* ZrMo2O8 in C2/m, holes: HSE06 with spin–orbit coupling thermoelectric power at 900 K and a carrier density of 1e+18 cm⁻³ 816 uV/K, thermoelectric power at 900 K and a carrier density of 1e+19 cm⁻³ 617 uV/K, thermoelectric power at 900 K and a carrier density of 1e+20 cm⁻³ 419 uV/K, thermoelectric power at 900 K and a carrier density of 1e+21 cm⁻³ 226 uV/K
* GaTeSiAs, 2D sheet, bilayer, 180° twist, Te on top of As: rev-vdW-DF2 interlayer binding energy of the bilayer 0.171 J/m²
* Nb5Si3B in P63/mcm, (11-20) surface: DFT-r2SCAN electron work function 4.50 eV
* orthorhombic BaMn<sub>3</sub>Fe<sub>3</sub>O<sub>11</sub> in Cmcm: DFT-HSE06 calculated lowest direct bandgap 2.09 eV
* AmZrF6 in Cmme: DFT-r2SCAN μ<sub>0M</sub> 0.73 T
* monoclinic C<sub>12</sub>H<sub>11</sub>N<sub>2</sub>O<sub>8</sub>V in P2<sub>1</sub>/m: DFT-HSE06 calculated lowest direct bandgap 3.33 eV, calculated E<sub>g</sub> (with SOC) 3.20 eV
* tetragonal Ti<sub>2</sub>Ru<sub>3</sub>Ga in P4/mmm: DFT-r2SCAN interband ε<sub>2</sub> averaged over 800–2500 nm 9.4
* tetragonal Ca<sub>3</sub>BN<sub>3</sub> in P4/mmm: DFT-r2SCAN hole effective mass m<sub>h</sub>* in the (001) plane 0.55 m_0
* hexagonal Ba<sub>3</sub>Cr<sub>2</sub>MoO<sub>9</sub> in P6<sub>3</sub>/mmc: DFT-HSE06 calculated lowest direct bandgap 2.58 eV
* tetragonal SrOs<sub>2</sub>P<sub>2</sub> in I4/mmm: DFT-r2SCAN root-mean-square displacement of Sr along one axis at 0 K 0.045 Å, root-mean-square displacement of Os along one axis at 0 K 0.030 Å, root-mean-square displacement of P along one axis at 0 K 0.044 Å
* rhombohedral Zr<sub>7</sub>C<sub>3</sub>N<sub>4</sub> in R-3m, uniaxial strain ε = -1.5% along [11-20]: DFT-PBEsol electronic density of states near the Fermi level (within about 0.4 eV) 0.266 states/eV per atom, E(ε) − E(0) 3.791 meV/atom, stress along the uniaxial loading direction (positive for tension) -6.468 GPa
* monoclinic KCrP<sub>2</sub>O<sub>7</sub> in P2<sub>1</sub>/c: r²SCAN+U shifted to the HSE06 gap refractive index at 589 nm in a direction 36° from the a axis 1.65, n(589 nm) at 53° from c 1.66, refractive index along the b axis at 589 nm 1.67
* orthorhombic BaCaMgP<sub>2</sub> in Cmc2<sub>1</sub>: DFT-HSE06 calculated band gap 1.38 eV
* monoclinic Ce<sub>4</sub>Rh<sub>4</sub>Si<sub>3</sub> in C2/c: DFT-r2SCAN shear modulus G 35.0 GPa, Young modulus 92.7 GPa, transverse contraction ratio 0.32, density 8.05 g/cm3, bulk modulus (K) 86.7 GPa, universal anisotropy 0.83
* Hf3Ir2Zn in P4/mmm: DFT-r2SCAN interband contribution to ε<sub>2</sub> at 0.5 eV 37, interband contribution to ε<sub>2</sub> at 0.75 eV 35, interband contribution to ε<sub>2</sub> at 1 eV 33, interband contribution to ε<sub>2</sub> at 1.25 eV 26, interband contribution to ε<sub>2</sub> at 1.5 eV 29, interband contribution to ε<sub>2</sub> at 2 eV 19
* Cs2CuMnS4 in Fddd: r²SCAN+rVV10 effective density of states in the valence band at room temperature 1.1e+20 cm^-3, E(VB) − E(VB−1) in the spin channel of the valence-band maximum 0.00 eV, energy separation between the spin-up and spin-down valence-band maxima 0.18 eV
* monoclinic LiVP<sub>2</sub>O<sub>7</sub> (lithium vanadium diphosphate) in P2<sub>1</sub>: r²SCAN+U principal EFG component V<sub>zz</sub> at the Li site 0.158 ×10²¹ V/m², EFG asymmetry parameter η at the Li site 0.66, absolute value of eQV_zz/h at the lithium nucleus 0.153 MHz, highest NQR transition frequency for Li 0.082 MHz, principal EFG component V<sub>zz</sub> at the V site -7.88 ×10²¹ V/m², EFG asymmetry parameter η at the V site 0.25
* orthorhombic Hf<sub>3</sub>Cu<sub>8</sub> in Pnma: DFT-r2SCAN free-carrier plasma energy without interband screening 1.90 eV, smallest eigenvalue of the unscreened plasma frequency tensor 1.84 eV, lowest plasmon energy 14.56 eV, Q<sub>LSP</sub> (−ε′/ε″) at 633 nm 0.37, solar absorptivity of the opaque material 36 %, daylight transmission at 10 nm thickness 25 %
* monoclinic CdGe<sub>2</sub>ZnO<sub>4</sub> in Pm: SCAN+rVV10 cell volume per atom 14.0 Å3/atom
* tetragonal LiAlSnS<sub>4</sub> in I-4: DFT-HSE06 lowest ω<sub>opt</sub>(Γ) (< 0 if imaginary) 107.1 cm⁻¹
* monoclinic BaV<sub>3</sub>O<sub>8</sub> in P2<sub>1</sub>/m, v<sub>O</sub><sup>0</sup>, 2e site (0.17, 0.25, 0.07), under O-rich conditions: r²SCAN+U ΔE<sub>f</sub> 2.92 eV
* tetragonal Y<sub>5</sub>Pd<sub>2</sub>As in I4/mcm: DFT-r2SCAN density of states at the Fermi energy 0.53 per eV per atom
* Mo2RuNi in Pmm2: MACE-MPA-0 (machine-learned potential) lowest ω<sub>opt</sub>(Γ) (< 0 if imaginary) 74.87 cm⁻¹
* orthorhombic Sc<sub>2</sub>Rh<sub>3</sub>Ir<sub>3</sub> in Pmmm: DFT-r2SCAN E<sub>form</sub> -0.66 eV per atom